compound & space group & functional & remark & result \\
\hline
manganese(IV) fluoride & Cmce, orthorhombic & r²SCAN+U & the crystal is unstable & energy required to liberate one F2 molecule 1.57 eV per molecule \\
Ca6AlN5 & P63/mcm, hexagonal & r²SCAN+SOC & The undoped crystal's own electrons and holes change the coefficient by 10 μV/K or more up to 10¹⁹ per cm³ at 900 K, and the second set's often at heavier doping and lower temperature too. Those values, of which some even have their sign reversed, hang on the gap, and on giving electrons and holes the same relaxation time. r2SCAN usually makes a gap too narrow & intrinsic a-axis thermopower at 600 K -573 uV/K; intrinsic a-axis thermopower at 900 K -434 uV/K; intrinsic Seebeck coefficient along the c axis at 600 K -775 uV/K; intrinsic Seebeck coefficient along the c axis at 900 K -545 uV/K \\